* Nb2O12Sr6Zn (space group C2/m): r2SCAN meta-GGA ΔE_hull 0.0 meV/atom, E_coh 5.82 eV/atom, theoretical density 5.32 g/cm3